Simulation summary

Crystal	Symmetry	System	Theory	Result
Cs2La2HfSe6	C2/m, #12	-	r²SCAN+rVV10 shifted to the HSE06 gap	refractive index in the long-wavelength limit 2.30; electronic part of the relative permittivity (εel) 5.27; refractive index at 589 nm 2.48; birefringence in the long-wavelength limit 0.159; birefringence at a wavelength of 589 nm 0.237; Abbe number 8.1
manganese aluminate	Imma, #74	temperature: 600 K	r²SCAN+U	third-order anharmonic force in classically sampled thermal configurations as a percent of the harmonic force 20; four-phonon scattering as a percentage of all scattering of heat-carrying phonons 8; wave-like tunneling share of κL in percent 13